| formula | symmetry | method | result |
|---|---|---|---|
| beta-titanous chloride | No. 193 | r²SCAN+U+rVV10 | cell volume V (Z = 2) 195.8 Å³ |
| ordered Mg₀.₅Cd₀.₅Te | No. 122 | r²SCAN+rVV10 | cell volume 543.5 Å³; number of atoms in the cell 16 |
| BaPtSe | No. 194 | PET-OMAD-S (machine-learned potential) | volume of the unit cell (Z = 2) 149.3 Å³ |
| Ti₂TaCu₃ | No. 47 | DFT (r2SCAN) | unit-cell volume 85.50 Å³; number of formula units Z 1 |
| rubidium orthoborate (Rb₃BO₃) | No. 14 | DFT (r2SCAN) | conventional cell volume 538.2 Å³; number of formula units Z 4 |
| Sr2IrBe | R3m | r²SCAN+rVV10 | cell volume V (hexagonal axes) 342.8 Å³; number of formula units Z 3 |
| Ba₃NpP₂N₆ | No. 164 | DFT (r2SCAN) | volume of the conventional unit cell 209.9 Å³; number of atoms in the cell 12 |
| fcc elemental antimony | - | vdW-DF3-opt1 | cell volume V 107.7 Å³; number of atoms in the cell 4 |